{"formula": "InZn3Ca4", "sg": "I4/mmm", "xc": "HSE06", "calculated electronic band gap [eV]": 0.00}
{"formula": "Zn4Sr3Ge2", "sg": "C2/m", "xc": "r2SCAN", "Sr 4d contribution to N(EF) in states per eV per Sr atom": 0.62, "Zn 3d contribution to N(EF) in states per eV per Zn atom": 0.007, "Ge 4s contribution to N(EF) in states per eV per Ge atom": 0.012, "Ge 4p contribution to N(EF) in states per eV per Ge atom": 0.29}
{"formula": "NaKRbAs", "sg": "F-43m", "xc": "LDA", "minimum optical phonon frequency ω_min at the Γ point (imaginary modes negative) [cm-1]": 77.93}
{"formula": "chalcopyrite copper aluminium ditelluride", "case": "N_Te, growth conditions most conducive to defect formation", "xc": "r2SCAN+rVV10 with HSE06 band edges", "formation energy for EF in the middle of the band gap [eV]": 2.17}